First-principles data

| Formula | Symmetry | Functional | Result |
|---|---|---|---|
| CrRu3Ga2 | No. 123 | DFT (r2SCAN) | volume of the conventional unit cell (Z = 1) 79.98 Å³ |
| LaBiIn2O6 | Pmn21 | MACE-MPA-0 (machine-learned potential) | volume of the conventional unit cell 285.9 Å³; number of atoms in the cell 20 |
| CsAuSe3 | C2/c | r2SCAN+rVV10 | volume of the conventional unit cell 620.8 Å³; number of atoms in the cell 20 |
| Th2TcOs | No. 225 | DFT (r2SCAN) | volume of the conventional unit cell (16 atoms) 362.7 Å³; volume per atom 22.67 Å³ |
| InSc3Ag2 | No. 123 | DFT (r2SCAN) | volume of the conventional unit cell (6 atoms) 124.6 Å³; volume per atom 20.76 Å³ |
| YAg16Ga8Al7Te32 | No. 82 | HSEsol | volume of the conventional unit cell (128 atoms) 3850 Å³ |
| PtPdTe3Se | No. 8 | HSE06+D3(BJ) | volume of the conventional unit cell (12 atoms) 262.2 Å³ |
| SnTe | No. 109 | SCAN+rVV10 | volume of the conventional unit cell (8 atoms) 256.4 Å³ |
| MnCu2NiTe4 | No. 111 | DFT (r2SCAN) | volume of the conventional unit cell 196.3 Å³; number of formula units Z 1 |
| Fe6Pt3PdNi2 | No. 123 | DFT (PBEsol) | volume of the conventional unit cell 150.8 Å³; number of atoms in the cell 12 |
| Hf2TiMoSi4 | Pmmm | PET-OMAD-S (machine-learned potential) | volume of the conventional unit cell 125.0 Å³; number of atoms in the cell 8 |
| AuHgS | No. 12 | PET-OMAD-S (machine-learned potential) | volume of the conventional unit cell (Z = 4) 283.5 Å³ |
| Co2Ni3Al2 | No. 12 | DFT (PBEsol) | volume of the conventional unit cell 155.5 Å³; number of formula units Z 2 |
| Ba3Hg3Sb4 | I-43d | DFT (r2SCAN) | volume of the conventional unit cell (40 atoms) 1300 Å³ |
| CaSc2ZrO6 | P21/c | DFT (PBEsol) | volume of the conventional unit cell (Z = 2) 251.5 Å³ |
| Na2TiF6 | P-31m | DFT (r2SCAN) | volume of the conventional unit cell 115.5 Å³; number of formula units Z 1 |
| YRhSi3 | No. 107 | DFT (r2SCAN) | volume of the conventional unit cell 168.5 Å³; number of formula units Z 2 |
| Ba2HfGeO6 | No. 123 | DFT (LDA) | volume of the conventional unit cell (Z = 1) 129.2 Å³; volume per atom 12.92 Å³ |
| CdCuAl2 | No. 164 | PET-MAD-S 1.6 (machine-learned potential) | volume of the conventional unit cell (Z = 1) 74.47 Å³ |
| GeBiSbS4 | No. 160 | rev-vdW-DF2 | volume of the conventional unit cell (hexagonal axes) 497.8 Å³; number of formula units Z 3 |
| Cd3F2Br4 | I4/mmm | PBE+D3 | volume of the conventional unit cell 550.1 Å³; number of atoms in the cell 18 |
| LuLi4Ag | P6/mmm | DFT (r2SCAN) | volume of the conventional unit cell 115.6 Å³; number of formula units Z 1; volume per atom 19.26 Å³ |
| BeCuAgGeS4 | I-4 | CAM-B3LYP+SOC | volume of the conventional unit cell (16 atoms) 302.6 Å³ |
| InBN2 | P3m1 | vdW-DF-cx | volume of the conventional unit cell (Z = 1) 41.88 Å³ |